Calculated properties

| Formula | Space group | System | Theory | Result |
|---|---|---|---|---|
| strontium hafnium tin oxide (Sr₄Hf₃SnO₁₂) | P1̄, No. 2 | at T = 300 K | r2SCAN | phonon frequency below which 50% of the heat is carried for a grain size of 100 nm 79 1/cm; phonon frequency below which 90% of the heat is carried for a grain size of 100 nm 318 1/cm |
| lanthanum rhodium silver germanide (La₂Rh₃AgGe₄) | P4̄m2, No. 115 | - | r2SCAN | La 5d PDOS at E_F (states/eV/La atom) 0.77; La 4f PDOS at E_F (states/eV/La atom) 0.083; Rh 4d PDOS at E_F (states/eV/Rh atom) 0.67; Ag 4d PDOS at E_F (states/eV/Ag atom) 0.11; Ge 4s PDOS at E_F (states/eV/Ge atom) 0.035; Ge 4p PDOS at E_F (states/eV/Ge atom) 0.49 |